Formula, Symmetry, System, Functional, Mean Te 3d5/2 core-level shift due to screening [eV]
K2Na4Te5, "Immm, no. 71", element: Te, r2SCAN, 0.96